{"formula": "layered LiFeO2", "sg": "R-3m", "xc": "r²SCAN with spin-orbit coupling, self-consistent", "self-consistent anisotropy constant K in r2SCAN [MJ/m³]": -1.57, "self-consistent anisotropy energy per magnetic atom in r2SCAN [meV]": -0.358}